formula; space group; system; functional; remark; result
Rb2CdCl3F; Immm; -; r2SCAN+rVV10 shifted to the HSE06 gap; -; "refractive index n along [100] at λ = 589 nm 1.62; n (E ∥ b, λ = 589 nm) 1.67; refractive index at 589 nm for light polarized along c 1.67"
AsCo2HO6; P1, No. 1; -; r2SCAN+U shifted to the HSE06 gap; -; "principal refractive index at 589 nm (54° from b) 2.32; refractive index n at 45° from [100] (λ = 589 nm) 2.37; refractive index (589 nm, 36° from c) 2.66"
AgCuF6; P312, No. 149; -; DFT-r2SCAN; -; "shortest Cu–F bond length 1.88 Å; shortest Ag–F bond length 2.06 Å"
Sb2TaZr5; C2/c, No. 15; -; HSE12s; -; D(E) averaged from about 0.4 eV below to about 0.4 eV above E_F 0.663 states/eV per atom
Ag4CuF5; I4/m; -; DFT-r2SCAN; -; density 6.97 g/cm3
ordered Al0.25In0.75N; Pm-3m, No. 221; -; DFT-HSE06; -; lowest optical phonon frequency at Γ (imaginary shown as negative) -243.9 cm⁻¹
F11LiOV3; P2_1, No. 4; -; r2SCAN+U+rVV10; -; "energy above hull (E_hull) 32 meV/atom; density 3.39 g/cm3"
As2NiO7Zn; P2_1/c, No. 14; neutral O vacancy; r2SCAN+U; -; M_tot(with vacancy) − M_tot(pristine) 0.00 μB
GdO12Sc4Y3; Pm, No. 6; -; DFT-r2SCAN; -; heat of formation -3.85 eV atom⁻¹
AsGaMg2; R-3m, No. 166; -; DFT-r2SCAN; -; "unscreened free-carrier plasma energy ħω_p 3.40 eV; smallest principal value of unscreened ħω_p 1.67 eV; lowest bulk plasmon energy 14.07 eV; onset of interband transitions 0.79 eV; α_s (opaque sample) 60 %; visible light transmittance of a 10 nm film 42 %"
MgBi2O6; P42/mnm; -0.5% biaxial strain in the (001) plane; PET-OMat-S (machine-learned potential); without LO-TO splitting; top zone-centre optical mode 626 cm⁻¹
Cu4La11Zn9; Cmmm, No. 65; -; DFT-r2SCAN; -; "La 5d PDOS at E_F (states/eV/La atom) 1.19; La 4f PDOS at E_F (states/eV/La atom) 0.14; Cu 3d PDOS at E_F (states/eV/Cu atom) 0.080; Zn 3d PDOS at E_F (states/eV/Zn atom) 0.014"
Ca3MoO6; R-3, No. 148; -; DFT-PBEsol; without LO-TO splitting; top zone-centre optical mode 765 cm⁻¹
Ti2Cu3; I4/mmm; -; DFT-r2SCAN; -; maximum sphere-projected spin moment 0.48 μB
OPPu; Cmcm, No. 63; -; DFT-r2SCAN; -; "ρλ along the worst axis 40.6 ×10⁻¹⁶ Ω m²; degree of spin polarization of the current -56 %"
Ag2GeTe4Zn; I-42m, No. 121; -; r2SCAN+rVV10; without scattering by electrons; "phononic thermal conductivity κ_ph parallel to the crystallographic a axis at room temperature from the BTE at the r2SCAN level 1.55 W/mK; κ_ph(300 K) parallel to b from the Peierls–Boltzmann equation at the r²SCAN level 1.55 W/mK; c-axis phonon thermal conductivity κ_ph at room temperature (Boltzmann transport equation, r²SCAN meta-GGA) 1.04 W/mK; isotope-pure κ_ph at room temperature, averaged over directions (BTE, r2SCAN) 1.39 W/mK; r2SCAN Boltzmann-transport lattice thermal conductivity κ_l along the best-conducting direction at room temperature 1.55 W/mK"